Al2SiO5 (I41/amd), temperature: 300 by HSE → lattice thermal conductivity along the most conductive direction at 300 K from the Boltzmann transport equation with HSE06 22.48 W/(m K), mean lattice contribution to the thermal conductivity at 300 K with all elements monoisotopic (Boltzmann equation, HSE06) 18.05 W/(m K), relative contribution of four-phonon processes to the scattering of heat-carrying modes at 300 K, from the Boltzmann transport equation with HSE06 7.3 %, phonon MFP at 50% of cumulative κ_L at 300 K from the HSE06 Boltzmann transport equation 28.0 nm, lattice thermal conductivity κ_a at 300 K (Boltzmann transport, HSE06 hybrid functional) 22.48 W/(m K), b-axis lattice thermal conductivity at 300 K (HSE06, phonon BTE) 22.48 W/(m K) [measured: Al2SiO5 (sillimanite, Pnma): thermal conductivity 9.09 W/(m K) (polycrystal, 298 K)]
UAu₂Sn (I4/mmm, no. 139) by HSE → calculated band gap E_g 0.00 eV